Computed values

| crystal | symmetry | system | theory | remark | result |
|---|---|---|---|---|---|
| AgAl5S8 | F-43m | at 600 K | r²SCAN | - | Λ_median of heat-carrying phonons 8.6 nm; median speed of heat-carrying phonons 2.9 km/s; median phonon lifetime (heat-carrying modes) 3.1 ps |
| orthorhombic CuY2KS4 | Cmcm, #63 | - | r2SCAN+rVV10 | no self-trapped carrier was found | E_ST(h⁺) 0.00 eV |
| spinel CdCr2Se4 | Fd-3m | - | r²SCAN | - | valence band effective density of states N_v at room temperature 1.8e+20 per cm³; energy separation to the next valence band of the same spin 0.00 eV; energy spacing ΔE between the α- and β-spin valence-band tops 0.11 eV |
| tetragonal AlPd2ScSr | I-4m2, #119 | - | r²SCAN | - | V_zz(Sr) 5.06 ×10²¹ V/m²; Sr-site field-gradient asymmetry parameter 0.00; absolute value of the nuclear quadrupole coupling constant of strontium 37.3 MHz; Sr NQR frequency ν_NQR (highest line) 6.22 MHz; V_zz(Sc) 3.40 ×10²¹ V/m²; Sc-site field-gradient asymmetry parameter 0.00 |